With r2SCAN, we obtain for Si2Se (Cmcm) a magnetic moment of 0.0 Bohr magnetons per atom.
With r2SCAN, we obtain for monoclinic Mn₂Ga₂Ge (C2/m, #12) a magnetic moment of 0.0 Bohr magnetons per atom.
With PBEsol, we obtain for tetragonal Fe₂Rh₅Cu (I4/mmm, #139) a magnetic moment of 0.0 Bohr magnetons per atom.
Calculations on cubic CuV₂O₄ (Fd-3m, #227) with TASK (remark: not the ground state) yield a magnetic moment of 0.4 Bohr magnetons per atom.
With r2SCAN+U, we obtain for tetragonal FeB₂O₄ (I-4, #82) a magnetic moment of 0.0 Bohr magnetons per atom.
With r2SCAN+U, we obtain for orthorhombic CuCoF₅ (Immm, #71) a magnetic moment of 0.0 Bohr magnetons per atom.
Calculations on Ba4Ti3Si(BO3)8 (R-3c) with r2SCAN+rVV10 yield a magnetic moment of 0.0 Bohr magnetons per atom.
With r2SCAN, we obtain for rhombohedral InSnO₂ (R-3m, #166) a magnetic moment of 0.0 Bohr magnetons per atom.
Calculations on rhombohedral YHf₂Fe₉ (R-3m, #166) with r2SCAN yield a magnetic moment of 1.5 Bohr magnetons per atom.
Calculations on tetragonal ZrCoAs₂ (P4/nmm, #129) with r2SCAN yield a magnetic moment of 0.0 Bohr magnetons per atom.
With r2SCAN, we obtain for Fe3CoB3 (I41/amd) (remark: the magnetic order is undecided) a magnetic moment of 1.0 Bohr magnetons per atom.
Calculations on tetragonal LaCrO₄ (I4₁/a, #88) with BEEF-vdW yield a magnetic moment of 0.2 Bohr magnetons per atom.
With r2SCAN, we obtain for rhombohedral Y₂CoRu₃ (R-3m, #166) a magnetic moment of 0.1 Bohr magnetons per atom.
With r2SCAN, we obtain for cubic USi₃ (Pm-3m, #221) a magnetic moment of 0.0 Bohr magnetons per atom.
With PBEsol, we obtain for orthorhombic HfZrVN₃ (Imm2, #44) a magnetic moment of 0.2 Bohr magnetons per atom.
With r2SCAN, we obtain for tetragonal Ti₂MoAu (P4/mmm, #123) a magnetic moment of 0.0 Bohr magnetons per atom.
With r2SCAN, we obtain for orthorhombic BaPrAlO₄ (P2₁2₁2₁, #19) (remark: 4f moments left out) a magnetic moment of 0.0 Bohr magnetons per atom.
Calculations on rhombohedral Na₄Mn₃US₈ (R-3m, #166) with r2SCAN yield a magnetic moment of 0.0 Bohr magnetons per atom.
With HSE06, we obtain for a (110)-oriented tetragonal Sc₄CoNi₃ surface (P4/mmm, #123) (d_slab = 4.4 Å) a magnetic moment of 0.1 Bohr magnetons per atom.
With r2SCAN, we obtain for D019 Fe₃Ga (under biaxial strain of +1.6% in the (10-10) plane, other dimensions fixed) a magnetic moment of 1.9 Bohr magnetons per atom.
Calculations on BaBiO(BO3) (Pna21) with r2SCAN yield a magnetic moment of 0.0 Bohr magnetons per atom.
Calculations on rhombohedral Mg₅Ni₃O₈ (R-3m, #166) with r2SCAN+U yield a magnetic moment of 0.0 Bohr magnetons per atom.
With r2SCAN, we obtain for tetragonal Y₅GaSi₂ (I4/mcm, #140) a magnetic moment of 0.1 Bohr magnetons per atom.
Calculations on monoclinic Sm₅YN₄ (P2/c, #13) with r2SCAN (remark: 4f moments left out; the magnetic order is undecided) yield a magnetic moment of 0.0 Bohr magnetons per atom.